Calculations on YAuSb (P3m1) with r²SCAN+rVV10 yield a cell volume V (3 atoms) of 73.11 Å³.
Calculations on SrSiN2 (Cmce) with MS-PBEl yield a cell volume V (32 atoms) of 449.8 Å³ and a volume per atom of 14.06 Å³.